DFT results

Crystal & Symmetry & System & Method & Λ_median of heat-carrying phonons [nm] & Median vg (heat carriers) [km/s] & Median heat-carrier lifetime [ps] \\
\hline
Ti2TeSe6 & C2/m & at 300 K & r2SCAN+rVV10 & 64 & 2.5 & 26 \\
O3-sodium cobalt oxide & - & at 300 K & r2SCAN+U & 51 & 4.3 & 10 \\
Lu2 O4 & C2/m & at 600 K & DFT (r2SCAN) & 29 & 2.7 & 9.6 \\
CaTi2O4 & Cmcm & at 600 K & r2SCAN+U & 13 & 4.2 & 2.8 \\
Hf2 Ru3 Sb2 & R3m & at 600 K & DFT (r2SCAN) & 20 & 2.6 & 7.4 \\
Ge1 O6 Ta2 & Cc & at 300 K & DFT (r2SCAN) & 64 & 2.7 & 23 \\
Ag1 Cr4 Fe1 Se8 & F-43m & at 300 K & DFT (r2SCAN) & 130 & 2.1 & 42 \\
thallium(I) arsenate (Tl3AsO4) & P63 & at 300 K & DFT (r2SCAN) & 12 & 1.1 & 12 \\
Al1 Cu1 P2 Se6 & R3 & at 300 K & r2SCAN+rVV10 & 29 & 2.0 & 14 \\
Br1 Eu1 I1 & Pnma & at 600 K & r2SCAN+rVV10 & 3.8 & 1.6 & 2.1 \\
Al1 Bi1 Cl4 Se1 & I-4 & at 300 K & r2SCAN+rVV10 & 13 & 1.3 & 7.1 \\
Bi2 Ge1 Ni1 O6 & R3 & at 300 K & r2SCAN+U & 55 & 2.4 & 20 \\